DFT results

Formula  Space group  System  Functional  Result
antifluorite Ir2P  -  -  r2SCAN meta-GGA  heat of formation -0.47 eV/atom
ordered AlSe0.5S0.5  P3m1  2D form, 4 layers  PBE+D3(BJ)  energy of cleavage 0.30 J/m2